Calculated properties

formula & symmetry & theory & highest frequency in the r²SCAN phonon dispersion [cm-1] & lowest wavenumber of the cell-doubling phonons calculated with r2SCAN (negative if imaginary) [cm-1] & upper edge divided by lower edge of the lowest-frequency gap in the r2SCAN phonon spectrum (set to 1 without a gap) & volumetric lattice heat capacity C_V/V at 298 K from r2SCAN harmonic phonons [MJ/(m³·K)] \\
\hline
Co5Be3GeSi & R3m & r2SCAN, harmonic & 512 & 41 & 1.15 & 3.55 \\